DFT results

At the PBEsol level, TlHGeF<sub>6</sub> (P1, No. 1) shows a lowest optical phonon frequency at Γ (imaginary shown as negative) of 40.69 cm^-1, a relative permittivity ε<sub>r</sub> (electronic contribution, averaged over directions) of 2.279 and a directionally averaged long-wavelength refractive index of 1.510.